Calculations on CsCuCrF6 in Imma with r²SCAN+U yield a V/N of 15.3 Å³ per atom.